Simulation summary

tetragonal AuInSn intermetallic (P42/mmc)
functional: PBEsol+D3
remark: doubtful: it includes the strain energy of another functional's geometry
energy difference ΔE with respect to the F-43m phase: -9.84 meV per atom